DFT results

Compound & Space group & Theory & Result \\
\hline
Co2SnTa4Se12 & C2/m & r2SCAN+rVV10 & monolayer thickness excluding van der Waals radii 5.35 angstrom; basal spacing of the crystal 6.58 angstrom; shortest interlayer contact 3.43 angstrom \\
Co2RuTa4Se12 & C2/m & r2SCAN+rVV10 & monolayer thickness excluding van der Waals radii 5.21 angstrom; monolayer strain on release from the crystal -0.2 %; basal spacing of the crystal 6.63 angstrom; shortest interlayer contact 3.53 angstrom \\
rhombohedral Sr₂RhZn & #160 & r2SCAN+rVV10 & monolayer thickness excluding van der Waals radii 3.89 angstrom; monolayer strain on release from the crystal 0.9 %; basal spacing of the crystal 7.90 angstrom; shortest interlayer contact 4.61 angstrom \\
tetragonal VO(PO₄) (vanadium oxyphosphate) & #129 & r2SCAN+rVV10 & monolayer thickness excluding van der Waals radii 2.15 angstrom; monolayer strain on release from the crystal -0.5 %; basal spacing of the crystal 4.17 angstrom; shortest interlayer contact 2.60 angstrom \\
orthorhombic Ba₃SiN₃ & #64 & r2SCAN+rVV10 & monolayer thickness excluding van der Waals radii 6.85 angstrom; basal spacing of the crystal 11.50 angstrom; shortest interlayer contact 5.02 angstrom \\